Calculated properties

r2SCAN meta-GGA predicts that NiCo3Mn2Sc2 (P-4m2) has a ρ of 6.67 g/cc, a cohesive energy per atom of 4.44 eV/atom and a density of states at the Fermi level of 0.34 per eV per atom.

r2SCAN+rVV10 gives Li2YS2 (P63/mmc) (remark: the magnetic order is undecided) a total magnetic moment per atom of 0.19 μB per atom.

GGA-PBEsol gives La4P3Te (Pm-3m) an electronic DOS in a window of about ±0.4 eV centered on the Fermi energy of 0.256 states/eV per atom, a G_Hill of 42.86 GPa, a modulus of elasticity (Hill average) of 108.1 GPa, a Γ-point frequency of the computational cell's topmost phonon branch of 212.5 cm^-1, an alloy formation enthalpy from the Fm-3m parent compounds LaTe and LaP of 28.21 meV atom⁻¹ and a Poisson's ratio νH in the Hill approximation of 0.261.

r2SCAN+D3(BJ) predicts that an isolated sheet of SnTaS3Se (Pm) (1L nanosheet) has a cleavage energy Ecl of 0.33 J/m^2.

r2SCAN meta-GGA predicts that La4Si2Bi (I4/mmm) has a ρ of 5.49 g/cc, a decomposition energy (negative if stable) of 251 meV atom⁻¹, a cohesive energy per atom of 4.55 eV/atom and a density of states at the Fermi level of 0.40 per eV per atom.

r2SCAN+U gives FeMn2LiO4 (I-4) an E_AFM − EFM at the same geometry of -256.7 meV per magnetic atom, a shift in FM stabilisation energy relative to antiparallel order for each 1% of volume expansion of 7.44 meV per magnetic atom, a volume change on going from antiparallel to parallel spin order of 3.30 % and a ferromagnetic moment size normalised to that in the antiparallel configuration of 1.03.

r2SCAN meta-GGA gives BiIn2Au3 (P63mc) a heat of formation of -0.14 eV/atom.

r2SCAN+rVV10 gives Zr2Sc3Cs3S10 (Cm) a heat of formation of -2.02 eV/atom.